* Br₂SeZn₂ (P-4m2): derived from a calculation of effective masses (r2SCAN on HSE06+D3's structure, without spin-orbit coupling) average intralayer effective mass of electrons at the r²SCAN level 0.23 m0